First-principles data

- NbOBr$_{3}$ [#44]: r²SCAN+D4 unit cell volume 560.6 Å³, number of formula units Z 4
- Sc2C [P-3m1]: rev-vdW-DF2 unit cell volume (Z = 1) 53.07 Å³, volume per atom 17.69 Å³
- Ba$_{7}$Ca$_{16}$CuBr$_{48}$ [#8]: r²SCAN0 unit cell volume 5282 Å³, number of atoms in the cell 144, volume per atom 36.68 Å³
- Ba3Hf2TiO9 [P-3m1]: DFT (PBEsol) unit cell volume 205.6 Å³, number of formula units Z 1
- Nb6V4CrFe [C2/m]: PET-OMat-S (machine-learned potential) unit cell volume (24 atoms) 371.1 Å³
- TlFeCr$_{2}$O$_{8}$ [#12]: r²SCAN+U unit cell volume (24 atoms) 373.2 Å³, volume per atom 15.55 Å³
- ZrGeTe [#129]: MS-PBEl unit cell volume 128.6 Å³, number of formula units Z 2
- NiV$_{3}$O$_{8}$ [#1]: r²SCAN+U unit cell volume (12 atoms) 136.9 Å³